Calculated properties

Within DFT-PBEsol, As1 Cu3 P1 Y1 [P-3m1, #164] (2 + 2 superlattice) is found to have a formation energy of -0.56 eV/atom.
Within PET-OMat-S (machine-learned potential), Cr5Cu [Cmmm] is found to have a formation energy of 0.20 eV/atom.
Within r2SCAN+U+rVV10, Ag1 Cl5 Fe1 K1 [C2/c, #15] is found to have a formation energy of -1.24 eV/atom.
Within r2SCAN+rVV10, C20H16Br2CuN8S2 [P-1, #2] is found to have a formation energy of 0.04 eV/atom.
Within DFT (LDA), Hf2 Ru1 Si2 [P4/mbm, #127] (remark: doubtful: it includes the strain energy of another functional's geometry) is found to have a formation energy of -0.91 eV/atom.
Co1 Mo2 P4 Ti1 [P-3m1, #164] was studied in DFT-r2SCAN, where its formation energy equals -0.79 eV/atom.
Within DFT-r2SCAN, Mn3FeP2 [Pmc21] is found to have a formation energy of -0.52 eV/atom.
Within HSE06, corrected for spin-orbit coupling, A15 Zr3Au is found to have a formation energy of -0.38 eV/atom.
ordered Cd0.2Hg0.6Mg0.2Se [C222, #21] was studied in MACE-MPA-0 (machine-learned potential), where its formation energy equals -0.50 eV/atom.
scheelite-type PbMoO4 was studied in vdW-DF-C09, where its formation energy equals -2.09 eV/atom. Experimentally, PbMoO4 (I41/a) has a formation enthalpy of -1051.9 kJ/mol (wulfenite, 298.15 K).
Within r2SCAN+U, Al1 Cr1 O3 [R3c, #161] is found to have a formation energy of -2.87 eV/atom.
Al1 Cu1 S3 Sr1 [P21/m, #11] was studied in DFT-r2SCAN, where its formation energy equals -1.36 eV/atom.
Within DFT-r2SCAN, Ni1 V1 Zn2 [P4mm, #99] is found to have a formation energy of -0.14 eV/atom.
Within vdW-DF3-opt2, Cu1 La1 Pd1 Zn1 [R3m, #160] (remark: doubtful: it includes the strain energy of another functional's geometry) is found to have a formation energy of -0.49 eV/atom.
ordered Ac2NOBr0.5Cl0.5 [Cm, #8] was studied in DFT (LDA) (remark: doubtful: it includes the strain energy of another functional's geometry), where its formation energy equals -2.61 eV/atom.
Within DFT-r2SCAN, C1 Te1 Th1 Zr2 [Cmcm, #63] is found to have a formation energy of -0.72 eV/atom.